Simulation summary

We ran DFT-r2SCAN on a neutral Ti vacancy in eta-Ti3Cu3O (Ti-rich) and found that its formation enthalpy is 2.00 eV.
When Ba7Br2Cl12 [P-6, hexagonal] is calculated with r2SCAN+rVV10, the centroid of the Ba-projected phonon DOS is 85 cm-1, the centroid of the Br-projected phonon DOS is 57 cm-1 and the centroid of the Cl-projected phonon DOS is 154 cm-1.
We ran r2SCAN + spin-orbit coupling on electrons in Bi2O(SO4)2 [P-1] (remark: The electrons are so heavy that they may hop rather than move in bands, which the calculation assumes) and found that its S (900 K, doping 1e+18 cm⁻³) is -710 μV K⁻¹, its S (900 K, doping 1e+19 cm⁻³) is -512 μV K⁻¹, its S (900 K, doping 1e+20 cm⁻³) is -312 μV K⁻¹ and its S (900 K, doping 1e+21 cm⁻³) is -104 μV K⁻¹.
When NiRhIrPt [P4mm] is calculated with DFT-r2SCAN, the N(E_F) with SOC is 0.98 per eV per atom and the cohesive energy with SOC is 5.39 eV atom⁻¹.
When SrZnNiF6 [P-31c, trigonal] is calculated with DFT-HSE06, the ion-clamped dielectric constant is 2.14, the index of refraction is 1.46, the birefringence is 0.024, the reflectivity below the band gap is 0.035 and the electronic contribution to the polarizability is 8.27 Å³ per formula unit.
When the (101) surface plane of Cs3MgH5 [I4/mcm, tetragonal] (top layer a half-occupied layer of H, then H and Cs) is calculated with DFT-r2SCAN, the shift of the outer H atoms toward the vacuum, relative to the slab midplane is -0.29 angstrom.
When Ca2AuGa3 [Cm, monoclinic] is calculated with MACE-MPA-0 (machine-learned potential) (remark: without LO-TO splitting), the ω_max(Γ) is 172 cm-1.
When Pb5Bi2Se8 [P-3m1] is calculated with r2SCAN+rVV10, the calculated direct band gap is 0.62 eV and the calculated band-gap energy (incl. SOC) is 0.16 eV.
When TaVW2 [F-43m] is calculated with DFT-r2SCAN, the Ta 5d contribution to N(E_F) in states per eV per Ta atom is 0.72, the V 3d contribution to N(E_F) in states per eV per V atom is 1.32 and the W 5d contribution to N(E_F) in states per eV per W atom is 0.46.
We ran PBE+D3 on Cs2Sb [Pnma, orthorhombic] and found that its calculated band-gap energy is 0.34 eV.
When AgMoTeO6 [P-31c] is calculated with DFT-r2SCAN, the paramagnetic Curie temperature θ_p is -138 K.
We ran DFT-r2SCAN on LiMg2ReN4 [Pmn21, orthorhombic] (remark: without LO-TO splitting) and found that its ω_max(Γ) is 973 cm-1.
When Y2FeSi2 [C2/m, monoclinic] is calculated with DFT-r2SCAN, the B_0 is 93 GPa.
We ran DFT-HSE06 on the (11-20) surface of Ru2NiCu5 [P3m1] (5.1 Å film) and found that its work function φ is 4.25 eV.
When SrHfV2O8 [C2/m, monoclinic] (-1.5% uniaxial strain along [001]) is calculated with DFT-r2SCAN, the ε(0) is 12.8.
When Co3Pt2PdNi2 [Pmmm] (+2.4% uniaxial strain along [001]) is calculated with DFT-PBEsol, the atomic volume is 12.3 Å³/atom.
When Zn2PI [I-42d, tetragonal] is calculated with the relaxation of a second structure type (r2SCAN), the DFT band gap in the α-NaFeO2-type structure is 0.00 eV.
When ThZrTiO6 [Cm, monoclinic] (+1.6% uniaxial strain along [100], other dimensions held) is calculated with DFT-r2SCAN (remark: doubtful), the CBM effective mass is 3.93 m_e.
When GaIn3N4 [Pmn21] is calculated with DFT-HSE06, the atomic volume is 14.3 Å³/atom.
When Cu2GaBTe4 [I-4] (+1% uniaxial strain along [100]) is calculated with DFT-HSE06, the calculated minimum direct energy gap is 1.828 eV.
We ran PET-OMat-S (machine-learned potential) on ZrTiSi [P4/nmm, tetragonal] and found that its lowest q = 0 optical phonon frequency ν_opt (minus sign if imaginary) is 131.0 cm-1.
We ran rVV10 on W2TiMoTe8 [P3m1, trigonal] (remark: without LO-TO splitting) and found that its ω_max(Γ) is 268 cm-1.
When CdS(10-10) [P63mc] on GeS2(001) [P21/c] is calculated with r2SCAN+rVV10, the W_sep is 0.23 J/m², the minimum distance across the interface d_min is 2.98 angstrom and the interface dipole potential is 0.44 eV.
When β-MoGe2 is calculated with DFT-HSE06, the density of states within about 0.2 eV of the Fermi energy is 0.070 states/eV per atom.